Au<sub>2</sub>Ni<sub>2</sub>SnBi (Cmcm, No. 63)
functional: PET-OMat-S (machine-learned potential)
cell volume (Z = 4): 454.5 Å³

NaGaCr2O8 (C2/m)
functional: DFT-HSE06
cell volume (24 atoms): 324.8 Å³

LaLuO<sub>3</sub> (P3m1, No. 156)
functional: PBE+D3(BJ)
cell volume (Z = 1): 71.41 Å³
volume per atom: 14.28 Å³

Cu7Ge (Fm-3m)
functional: PET-OMAD-S (machine-learned potential)
cell volume (Z = 4): 376.1 Å³
volume per atom: 11.75 Å³

AgZn<sub>2</sub>InPo<sub>4</sub> (I-42m, No. 121)
functional: DFT-r2SCAN
cell volume (Z = 2): 551.4 Å³
volume per atom: 34.46 Å³

BeSe (P4/nmm, No. 129)
functional: PET-MAD-S 1.6+D3(BJ) (machine-learned potential)
cell volume (Z = 2): 73.58 Å³

Sn<sub>3</sub>Ge<sub>5</sub> (Pm, No. 6)
functional: GFN1-xTB (tight binding)
cell volume: 435.0 Å³
number of formula units Z: 2

Re<sub>3</sub>S<sub>5</sub>Se (P3m1, No. 156)
functional: rev-vdW-DF2
remark: doubtful: it relaxed to a cell whose proportions differ from the given one's by over 8%
cell volume (9 atoms): 160.3 Å³
volume per atom: 17.81 Å³

Na<sub>2</sub>Cd<sub>3</sub>Te<sub>4</sub> (P-43m, No. 215)
functional: DFT-PBEsol
cell volume: 301.8 Å³
number of formula units Z: 1
volume per atom: 33.53 Å³

Sc2PdIn (F-43m)
functional: MACE-MPA-0 (machine-learned potential)
cell volume: 312.7 Å³
number of formula units Z: 4
volume per atom: 19.54 Å³

Cs3CaH5 (P4/mmm)
functional: DFT-r2SCAN
cell volume: 229.3 Å³
number of formula units Z: 1

Ag<sub>3</sub>NbSbO<sub>2</sub>(PO<sub>4</sub>)<sub>3</sub> (Cc, No. 9)
functional: DFT-r2SCAN
cell volume (Z = 4): 1154 Å³

In2TiWB4O6N4 (P312)
functional: DFT-r2SCAN
cell volume (18 atoms): 283.1 Å³

W<sub>2</sub>O<sub>3</sub>I<sub>4</sub> (C2/m, No. 12)
functional: r2SCAN+rVV10
cell volume: 477.4 Å³
number of atoms in the cell: 18

BaAgGa (P4/nmm, No. 129)
functional: r2SCAN+SOC
cell volume: 172.8 Å³
number of formula units Z: 2

HgAl<sub>4</sub>Sb<sub>4</sub>Te (Cm, No. 8)
functional: N12
cell volume (Z = 2): 595.5 Å³
volume per atom: 29.77 Å³

Sr<sub>7</sub>Cu<sub>8</sub>RhO<sub>16</sub> (I4/mmm, No. 139)
functional: r2SCAN+U
cell volume (64 atoms): 825.0 Å³
volume per atom: 12.89 Å³

TiNbMo (P-3m1, No. 164)
functional: DFT-PBE
cell volume: 100.1 Å³
number of formula units Z: 2

Pb5SSe2Te2 (R-3m)
functional: PET-OMat-S (machine-learned potential)
cell volume (hexagonal axes, 30 atoms): 944.3 Å³

ZnLuNO (Pmma, No. 51)
functional: DFT-PBEsol
cell volume: 105.6 Å³
number of formula units Z: 2
volume per atom: 13.20 Å³

chalcopyrite AgAlS2 (I-42d)
functional: DFT-r2SCAN
cell volume: 339.8 Å³
number of atoms in the cell: 16

CaMg<sub>2</sub>Au<sub>3</sub> (P4/mmm, No. 123)
functional: DFT-r2SCAN
cell volume (Z = 1): 116.7 Å³
volume per atom: 19.45 Å³

Mg<sub>2</sub>Cr<sub>8</sub>Pd<sub>9</sub>Pt<sub>4</sub>Ag (P4/mmm, No. 123)
functional: DFT-r2SCAN
cell volume: 354.7 Å³
number of formula units Z: 1
volume per atom: 14.78 Å³

Sn<sub>2</sub>CGe (Pmn2<sub>1</sub>, No. 31)
functional: PET-MAD-S 1.6 (machine-learned potential)
cell volume: 172.0 Å³
number of formula units Z: 2